[r2SCAN] BaNiN₃ (No. 12): mean Bader basin volume (Ba) = 28.1 Å³, mean Bader basin volume (Ni) = 16.5 Å³, mean Bader basin volume (N) = 16.6 Å³
[r2SCAN+rVV10] HfSnWSe₆ (No. 2): formation energy = -0.79 eV per atom
[LDA] CaLa₂Te₃ (No. 164), (101̄0) facet, 11.7 Å film: density of states within about 0.2 eV of the Fermi level = 0.826 states/eV per atom
[HSE06] NaAsSeS (Pm): calculated band gap = 0.60 eV
[r2SCAN+rVV10 shifted to the HSE06 gap] SiTe₂ (No. 14): calculated onset above band gap = 0.53 eV, onset of direct absorption at 10 per μm = 2.50 eV, direct absorption at 589 nm = 4.9 per μm, efficiency of an ideal solar cell 0.5 μm thick by direct absorption = 16.9 %
[r2SCAN] TmNi₂B₂C (No. 139) (remark: metallic, and in good metals electrons carry most of the heat): bulk over shear modulus = 2.42, longitudinal sound speed = 6.10 km/s, transverse sound speed = 3.14 km/s, mean sound speed = 3.52 km/s, Debye temperature = 479 K, minimum lattice thermal conductivity = 1.4 W/(m K); vs experiment: TmNi2B2C (phase not stated): Debye temperature 320 K (1.5 to 400 K, calorimetric, specific heat)
[SCAN] rocksalt ThS: formation energy = -1.99 eV per atom; vs experiment: formation enthalpy -418.7 kJ/mol (face-centred cubic)
[r2SCAN] Pd₅InP (No. 123): formation energy = -0.61 eV per atom
[HSE06 + SOC] SrC2O4·H2O (P-1), electrons: Seebeck coefficient at 300 K (doping 1e+18 per cm³) = -677 μV/K, Seebeck coefficient at 300 K (doping 1e+19 per cm³) = -479 μV/K, Seebeck coefficient at 300 K (doping 1e+20 per cm³) = -284 μV/K, Seebeck coefficient at 300 K (doping 1e+21 per cm³) = -108 μV/K
[HSE06] K₂CdGeSe₄ (No. 121): calculated band gap = 2.66 eV
[LDA] MgCdSe₂ (No. 38), on the lattice of MgCdTe2: hole mass (harmonic mean over directions) = 1.248 m_e
[vdW-DF-C09] NaAl₂S₃I (No. 8) (remark: doubtful: it includes the strain energy of another functional's geometry): formation energy = -1.24 eV per atom